First-principles data

Hg2CdO2(SO4) (space group P-1), holes
functional: HSE06 with spin–orbit coupling
highest power factor normalised by the relaxation time at room temperature: 6.4 ×10¹⁰ W/(m K² s)
highest power factor normalised by the relaxation time at 600 K: 13 ×10¹⁰ W/(m K² s)
highest power factor normalised by the relaxation time at 900 K: 15 ×10¹⁰ W/(m K² s)

CaFe2O4-type SrSc2O4, Mg incorporated on the Sc sublattice (Mg_Sc), Wyckoff site 4c, atomic coordinates 0.07, 0.25, 0.39
functional: r2SCAN with HSE06 band edges
(0/-) level relative to the valence band maximum: 0.92 eV
(0/-) level's depth below the conduction band minimum: 4.23 eV

K3CeAc3O8 (space group R-3m)
functional: r2SCAN shifted to the HSE06 gap with spin–orbit coupling
long-wavelength limit of the optical refractive index n∞: 1.79
high-frequency dielectric constant: 3.19
refractive index at 589 nm: 1.82
Δn(λ → ∞): 0.114
birefringence at 589 nm: 0.125
Abbe's number: 35

rhombohedral AgZn6Ga8 (space group #148)
functional: r²SCAN
imaginary dielectric function ε2 (interband only) at 3 eV: 11
imaginary dielectric function ε2 (interband only) at 5 eV: 2.3

Sr2ZnBiN (space group P21/m)
functional: r2SCAN+rVV10 and r2SCAN
centre of the most intense infrared absorption band: 596 cm⁻¹
highest infrared intensity among the vibrational modes: 1562 km/mol
sum of IR intensities: 3618 km/mol
highest infrared-active longitudinal optical mode frequency: 656 cm⁻¹

monoclinic Mg8Ag2Au (space group #12)
functional: r²SCAN
electric field gradient (EFG) Vzz at silver nuclei: 2.80 ×10²¹ V/m²
EFG asymmetry parameter η at the Ag site: 0.53

monoclinic La6As3TeS2 (space group #12)
functional: r2SCAN+rVV10
first-neighbor distance r(La–As): 2.96 Å
first-neighbor distance r(La–S): 3.02 Å
first-neighbor distance r(La–Te): 3.17 Å

tetragonal CoPt2Pd (space group #123)
functional: r²SCAN
volume: 14.3 Å^3/atom